Calculated properties

Within r2SCAN meta-GGA, Sc2Rh4Ir2B in I4/mmm is found to have an E above hull of 0.0 meV atom⁻¹, a cohesive energy per atom of 6.40 eV per atom, a total DOS at the Fermi energy of 0.49 per eV per atom, a γ_band of 10.35 mJ/(mol K²), a crystallographic density Dx of 11.72 g/cc and a spin-orbit-corrected formation energy per atom of -0.813 eV per atom. Y2V4Al3C3 in C2/c, monoclinic was studied in r2SCAN meta-GGA, where its E above hull equals 1 meV atom⁻¹, its cohesive energy per atom equals 5.65 eV per atom, its total DOS at the Fermi energy equals 0.65 per eV per atom, its γ_band equals 18.5 mJ/(mol K²) and its crystallographic density Dx equals 4.84 g/cc. Ti8MoBi2 in C2/m, monoclinic was studied in r2SCAN meta-GGA, where its E above hull equals 81 meV atom⁻¹, its cohesive energy per atom equals 4.41 eV per atom, its total DOS at the Fermi energy equals 0.60 per eV per atom, its γ_band equals 15.5 mJ/(mol K²), its crystallographic density Dx equals 7.26 g/cc and its spin-orbit-corrected formation energy per atom equals -0.056 eV per atom. Within r2SCAN meta-GGA, Sr2ZrPt4Ga3 in P-4m2, tetragonal is found to have an E above hull of 46 meV atom⁻¹, a cohesive energy per atom of 4.99 eV per atom, a total DOS at the Fermi energy of 0.67 per eV per atom, a γ_band of 15.8 mJ/(mol K²), a crystallographic density Dx of 10.2 g/cc and a spin-orbit-corrected formation energy per atom of -0.923 eV per atom. Within r2SCAN+rVV10, CsEuAg2Te4 in P4mm is found to have an E above hull of 0.0 meV atom⁻¹, a cohesive energy per atom of 3.29 eV per atom, a total DOS at the Fermi energy of 0.41 per eV per atom, a γ_band of 7.68 mJ/(mol K²), a crystallographic density Dx of 6.76 g/cc and a spin-orbit-corrected formation energy per atom of -0.846 eV per atom. Within r2SCAN meta-GGA, LiPuZrS4 in Imma, orthorhombic is found to have an E above hull of 33 meV atom⁻¹, a cohesive energy per atom of 5.07 eV per atom, a total DOS at the Fermi energy of 0.04 per eV per atom, a γ_band of 0.70 mJ/(mol K²), a crystallographic density Dx of 4.63 g/cc and a spin-orbit-corrected formation energy per atom of -1.870 eV per atom. Within r2SCAN+rVV10, VTeSe4 in P-1, triclinic is found to have an E above hull of 79 meV atom⁻¹, a cohesive energy per atom of 3.40 eV per atom, a total DOS at the Fermi energy of 0.21 per eV per atom, a γ_band of 2.94 mJ/(mol K²), a crystallographic density Dx of 5.48 g/cc and a spin-orbit-corrected formation energy per atom of -0.358 eV per atom. Within r2SCAN meta-GGA, SrPd2Au in R-3m, rhombohedral is found to have an E above hull of 0.0 meV atom⁻¹, a cohesive energy per atom of 4.00 eV per atom, a total DOS at the Fermi energy of 0.29 per eV per atom, a γ_band of 2.68 mJ/(mol K²), a crystallographic density Dx of 10.24 g/cc and a spin-orbit-corrected formation energy per atom of -0.641 eV per atom. Ta2VRh5 in Pbam, orthorhombic was studied in r2SCAN meta-GGA, where its E above hull equals 13 meV atom⁻¹, its cohesive energy per atom equals 6.55 eV per atom, its total DOS at the Fermi energy equals 0.47 per eV per atom, its γ_band equals 8.88 mJ/(mol K²), its crystallographic density Dx equals 13.17 g/cc and its spin-orbit-corrected formation energy per atom equals -0.582 eV per atom. Within r2SCAN meta-GGA, NiSbP in P2_1/c, monoclinic is found to have an E above hull of 71 meV atom⁻¹, a cohesive energy per atom of 3.78 eV per atom, a total DOS at the Fermi energy of 0.37 per eV per atom, a γ_band of 2.64 mJ/(mol K²), a crystallographic density Dx of 6.77 g/cc and a spin-orbit-corrected formation energy per atom of -0.252 eV per atom. Mg3Ag in P6_3/mmc, hexagonal was studied in r2SCAN meta-GGA, where its E above hull equals 20 meV atom⁻¹, its cohesive energy per atom equals 2.11 eV per atom, its total DOS at the Fermi energy equals 0.29 per eV per atom, its γ_band equals 2.72 mJ/(mol K²) and its crystallographic density Dx equals 3.79 g/cc. SrCa2LaAg4 in R-3m was studied in r2SCAN meta-GGA, where its E above hull equals 28 meV atom⁻¹, its cohesive energy per atom equals 2.94 eV per atom, its total DOS at the Fermi energy equals 0.65 per eV per atom, its γ_band equals 12.24 mJ/(mol K²) and its crystallographic density Dx equals 5.71 g/cc.